Computed values

AMSET (on r2SCAN's bands) gives orthorhombic MgSiN2 (No. 33) (wavelength: 248, thickness: 2000, diameter: 80, bias: 5, gap: HSE06, bands: semilocal, hole mobility: 5) (remark: with an input set by hand) a μn (photodiode) of 343.2 cm²/(V s).
AMSET (on r2SCAN's bands) predicts that NaZn2InTe4 (I-42m) (wavelength: 470, thickness: 400, diameter: 20, bias: 0.8, gap: HSE06, bands: semilocal) has a μn (photodiode) of 334.9 cm²/(V s) and a photodiode hole mobility μh of 25.9 cm²/(V s).